In3GaAl4As8 [P-4]; r²SCAN; conventional cell volume (16 atoms): 396.0 Å³
BaAu4Ge3 [P4/mmm]; r²SCAN; volume of the unit cell: 173.2 Å³; number of formula units Z: 1
RbAgCdSe$_{2}$ [I$\bar{4}$m2]; PBEsol; conventional cell volume: 264.4 Å³; number of atoms in the cell: 10
Pb6STe5 [C2/m]; GFN1-xTB (tight binding); volume of the unit cell (24 atoms): 688.3 Å³